DFT results

| crystal | symmetry | theory | result |
|---|---|---|---|
| SrCa2O3 | P-3m1 | DFT (r2SCAN) | slope of the CB edge energy vs. temperature at T = 300 K in a fixed cell -0.07 meV/K; zero-point shift ΔE_CBM excluding lattice expansion -139 meV; conduction band edge shift at 300 K (fixed lattice) -141 meV |
| wurtzite BP | P63mc | DFT (r2SCAN) | slope of the CB edge energy vs. temperature at T = 300 K in a fixed cell -0.07 meV/K; zero-point shift ΔE_CBM excluding lattice expansion -58 meV; conduction band edge shift at 300 K (fixed lattice) -66 meV |
| La3CuSiSe7 | P6_3 | DFT (r2SCAN) | slope of the VB edge energy vs. temperature at T = 300 K in a fixed cell 0.27 meV/K; zero-point shift ΔE_VBM without lattice expansion 51 meV; VBM renormalization at 300 K without thermal expansion 106 meV |